Simulation summary

Crystal & Symmetry & System & Functional & Remark & Magnetic moment per atom [Bohr magnetons per atom] \\
\hline
Co2ZnGa4Ge & P42/m & - & r2SCAN+rVV10 & - & 0.00 \\
K$_{2}$CoBr$_{2}$F$_{2}$ & C2/m, #12 & - & r2SCAN+U & - & 0.43 \\
Zr$_{6}$CrSb$_{2}$ & P-62m, #189 & - & DFT-r2SCAN & - & 0.00 \\
Ti$_{2}$MnNiRh$_{2}$Al$_{2}$ & P-4m2, #115 & - & DFT-r2SCAN & - & 0.03 \\
ordered Sn$_{0.25}$Si$_{0.75}$ & P1, #1 & - & DFT-r2SCAN & - & 0.00 \\
InCoF$_{6}$ & R-3, #148 & - & DFT-r2SCAN & - & 0.50 \\
ScNpMoO$_{6}$ & P4$_{2}$nm, #102 & - & r2SCAN+U & - & 0.44 \\
HfS3 & P21/m & - & HSE06+D3 & - & 0.00 \\
BaSrCo$_{4}$O$_{8}$ & P-3, #147 & under uniaxial strain of +1.5% in the [0001] direction & BLYP & - & 0.00 \\
Sc2TiAs3 & I4/mmm & - & DFT-r2SCAN & - & 0.00 \\
Mn2V3O8 & P63mc & - & DFT-r2SCAN & - & 0.00 \\
PrFeGe$_{2}$ & P-1, #2 & - & DFT-r2SCAN & 4f moments left out & 0.00 \\
ZnNb$_{3}$Se$_{6}$ & P6$_{3}$22, #182 & - & DFT-r2SCAN & - & 0.00 \\
Ce$_{4}$FeBi$_{2}$ & I4/mmm, #139 & - & r2SCAN+rVV10 & - & 0.49 \\
Cu2Hg2O5 & P2/c & - & r2SCAN+rVV10 & - & 0.00 \\
Lu$_{6}$FeSb$_{2}$ & P-62m, #189 & - & DFT-r2SCAN & - & 0.10 \\
Ti3AuN & Pm-3m & - & DFT-HSE06 & doubtful: the cells may be in different spin or electronic states, so their differences needn't come from the stated change & 0.11 \\
Fr$_{2}$TlEuF$_{6}$ & Fm-3m, #225 & - & DFT-r2SCAN & - & 0.00 \\
La$_{3}$TiO$_{6}$ & P-1, #2 & - & r2SCAN+U & - & 0.00 \\
Bi$_{2}$MnHfS$_{6}$ & Pbcn, #60 & - & r2SCAN+rVV10 & - & 0.00 \\
LuFe4Ge2 & P42/mnm & - & DFT-r2SCAN & - & 1.40 \\
Nb$_{2}$FeCoSnSb & R3m, #160 & - & r2SCAN+rVV10 & - & 0.00 \\
Ba$_{4}$InGe$_{3}$ & Pmm2, #25 & - & DFT-r2SCAN & - & 0.06 \\
V$_{2}$SiO$_{5}$ & I4$_{1}$/amd, #141 & under uniaxial strain of -1.5% in the [001] direction & DFT-PBEsol & - & 0.43 \\
IrGa$_{2}$ & Fm-3m, #225 & - & r2SCAN+rVV10 & - & 0.00 \\
Ta$_{5}$Fe & P4/mmm, #123 & +2.4% (100) biaxial strain & DFT-r2SCAN & - & 0.10 \\
ordered BeTe$_{0.5}$Se$_{0.5}$ & I-42d, #122 & - & DFT-r2SCAN & - & 0.00 \\
Rb$_{3}$CdFe$_{2}$F$_{9}$ & C2, #5 & - & r2SCAN+U & - & 0.00 \\
Rb$_{2}$PaCl$_{4}$F$_{2}$ & C2/m, #12 & - & r2SCAN+rVV10 & - & 0.11 \\
ordered In$_{0.75}$Al$_{0.25}$P & P-4m2, #115 & - & DFT-r2SCAN & - & 0.00 \\
LaY$_{3}$O$_{6}$ & Ia-3, #206 & - & DFT-HSE06 & - & 0.00 \\
Ba$_{3}$Nb$_{6}$Si$_{4}$O$_{26}$ & P31m, #157 & - & DFT-r2SCAN & - & 0.00 \\